DFT results

RbErO2 (No. 166) by r²SCAN → unit cell volume (hexagonal axes, Z = 3) 199.2 Å³
Na4BiVO6 (C2/c) by PBE+U → unit cell volume (Z = 4) 611.5 Å³, volume per atom 12.74 Å³
Zn2SeTe (No. 156) by SG4 → unit cell volume 200.8 Å³, number of formula units Z 2
Ru2BiPb3 (C2/m) by r²SCAN → unit cell volume (Z = 4) 612.9 Å³, volume per atom 25.54 Å³
LaAc3Al4O12 (P4/mmm) by HSE → unit cell volume 225.0 Å³, number of formula units Z 1, volume per atom 11.25 Å³
AlCu (No. 129) by WC → unit cell volume 52.98 Å³, number of atoms in the cell 4, volume per atom 13.24 Å³
TiSe (P-6m2) by r²SCAN → unit cell volume (Z = 1) 34.20 Å³
CsKTe3 (No. 36) by GGA-PBE → unit cell volume 870.7 Å³, number of atoms in the cell 20
Sr3Cu4Ga2 (No. 12) by r²SCAN → unit cell volume (18 atoms) 398.7 Å³
W2Co3Ag3 (No. 38) by r²SCAN → unit cell volume (Z = 2) 231.2 Å³
C2Si3 (No. 8) by r²SCAN → unit cell volume (Z = 4) 237.3 Å³
WCo (No. 194) by r²SCAN → unit cell volume 155.2 Å³, number of atoms in the cell 12
orthorhombic LaScO3 (No. 62) by MS2 → unit cell volume (20 atoms) 264.2 Å³
BiFeO3 (No. 12) by r²SCAN (remark: not the ground state; doubtful) → unit cell volume (60 atoms) 745.3 Å³
La4Yb (No. 166) by LDA → unit cell volume (hexagonal axes, 15 atoms) 474.6 Å³, volume per atom 31.64 Å³
Hg2Mg4S2Te3Se (No. 8) by PET-OMAD-S (machine-learned potential) → unit cell volume 692.9 Å³, number of formula units Z 2
Bi11Sb (No. 8) by r²SCAN+D4 → unit cell volume (24 atoms) 853.9 Å³
SbTeCl (No. 216) by rev-vdW-DF2 → unit cell volume 1575 Å³, number of atoms in the cell 48, volume per atom 32.81 Å³
Mn3Fe9Co2Ni (No. 8) by MACE-MPA-0 (machine-learned potential) → unit cell volume 330.7 Å³, number of formula units Z 2
YCu2O4 (No. 15) by r²SCAN+U → unit cell volume 304.4 Å³, number of formula units Z 4
In3P2As (No. 44) by GFN1-xTB (tight binding) → unit cell volume (Z = 2) 324.1 Å³
MgAl2SiN4 (I-42m) by r²SCAN → unit cell volume 167.8 Å³, number of atoms in the cell 16
TaNi2 (I4/mmm) by EAM (force field) (remark: doubtful: it relaxed to a cell whose proportions differ from the given one's by over 8%) → unit cell volume 76.39 Å³, number of formula units Z 2, volume per atom 12.73 Å³
Bi3S5 (No. 12) by r²SCAN+rVV10 → unit cell volume (Z = 8) 1590 Å³, volume per atom 24.84 Å³